First-principles data

[r²SCAN] tetragonal intermetallic YTiIr2Ga (I-4m2): Bader volume averaged over Y sites = 15.0 Å³, Bader volume averaged over Ti sites = 10.2 Å³, Bader volume averaged over Ir sites = 26.1 Å³, Bader volume averaged over Ga sites = 14.4 Å³
[r²SCAN] tetragonal intermetallic Sc2Au2Sn (P4/mbm): Bader volume averaged over Sc sites = 11.2 Å³, Bader volume averaged over Au sites = 26.4 Å³, Bader volume averaged over Sn sites = 26.7 Å³
[r²SCAN] monoclinic thallium calcium osmium oxide (Tl2CaOsO6) (C2/m): Bader volume averaged over Tl sites = 23.5 Å³, Bader volume averaged over Ca sites = 11.3 Å³, Bader volume averaged over Os sites = 8.8 Å³, Bader volume averaged over O sites = 13.0 Å³
[r²SCAN] monoclinic intermetallic ScMg5 (C2/m): Bader volume averaged over Sc sites = 18.9 Å³, Bader volume averaged over Mg sites = 23.6 Å³
[r²SCAN] monoclinic Ta4BTe5 (C2/m): Bader volume averaged over Ta sites = 14.9 Å³, Bader volume averaged over B sites = 13.0 Å³, Bader volume averaged over Te sites = 31.7 Å³
[r²SCAN] orthorhombic intermetallic Yb3CoSn6 (Cmcm): Bader volume averaged over Yb sites = 17.6 Å³, Bader volume averaged over Co sites = 16.2 Å³, Bader volume averaged over Sn sites = 28.9 Å³
[r²SCAN] orthorhombic zirconium rhodium silicide (ZrRhSi) (Pnma): Bader volume averaged over Zr sites = 13.6 Å³, Bader volume averaged over Rh sites = 19.0 Å³, Bader volume averaged over Si sites = 15.4 Å³
[r2SCAN+U] CrTa2O6 (P42/mnm): Bader volume averaged over Cr sites = 8.4 Å³, Bader volume averaged over Ta sites = 9.3 Å³, Bader volume averaged over O sites = 12.5 Å³